First-principles data

DFT (r2SCAN) predicts that tetragonal BaPdCm₂O₅ (space group P4/mbm) has a DOS effective mass md* of the conduction band of 13 m₀, a NC (300 K) of 1.2e+21 per cm³, a CB1–CB2 separation within the CBM spin channel of 0.00 eV, an effective mass of a hole (m*h) of 2.4 m₀, a valence band DOS mass of 4.9 m₀ and a Nv at 300 K of 2.7e+20 per cm³.

r2SCAN+rVV10 predicts that triclinic C₁₇H₁₂ClNO (space group P1̄) has a DOS effective mass md* of the conduction band of 8.7 m₀, a NC (300 K) of 6.4e+20 per cm³, an energy of the next conduction band above the lowest one of 0.13 eV, an effective mass of a hole (m*h) of 12 m₀, a valence band DOS mass of 8.1 m₀ and a Nv at 300 K of 5.8e+20 per cm³.

r2SCAN+rVV10 predicts that tetragonal ordered Cs₀.₅Rb₀.₅EuBi (space group P4mm) has a DOS effective mass md* of the conduction band of 0.51 m₀, a NC (300 K) of 9.1e+18 per cm³, a CB1–CB2 separation within the CBM spin channel of 0.10 eV, an energy offset to the CBM of the other spin channel of 0.00 eV, an effective mass of a hole (m*h) of 49 m₀ and a valence band DOS mass of 36 m₀.

r2SCAN+U predicts that monoclinic Ca₅CoO₆ (space group C2/m) has a DOS effective mass md* of the conduction band of 5.2 m₀, a NC (300 K) of 3e+20 per cm³, a CB1–CB2 separation within the CBM spin channel of 0.93 eV, an energy offset to the CBM of the other spin channel of 1.12 eV, an effective mass of a hole (m*h) of 3.4 m₀ and a valence band DOS mass of 2.7 m₀.